Simulation summary

r2SCAN+rVV10 predicts that tetragonal CrF$_6$K$_2$ (space group I4/mmm) has a splitting of the conduction edge between the spins of 1.34 eV. r2SCAN+rVV10 gives triclinic Cl$_7$FeSe (space group P1) a splitting of the conduction edge between the spins of 0.00 eV. r²SCAN predicts that orthorhombic CsF$_6$VZn (space group Imma) has a splitting of the conduction edge between the spins of 0.00 eV. GGA-PBE gives Cs2MnCrO4 (space group C2221) a splitting of the conduction edge between the spins of 0.74 eV.